{"formula": "Al2Cr3N6", "sg": "P6322", "xc": "DFT-r2SCAN", "net moment [μB/formula unit]": 0.00}
{"formula": "Ce2CoIn8", "sg": "P4/mmm", "xc": "DFT-r2SCAN", "net moment [μB/formula unit]": 0.00}